First-principles data

Compound	Symmetry	Functional	Ce(III) 5d level depth below E$_{C}$ (est.) [eV]
Rb2GdScO4	Pbcm	PBEsol, at the ground state's structure	0.34
trigonal Ba$_{7}$AgGa$_{5}$Se$_{15}$	P31c	r2SCAN+U, at the ground state's structure	0.65
tetragonal Ba$_{2}$Sr$_{4}$AlSiO$_{9}$F	I$\bar{4}$	r2SCAN+U, at the ground state's structure	1.66
rhombohedral LaGdCl$_{6}$	R3	r2SCAN+U, at the ground state's structure	0.91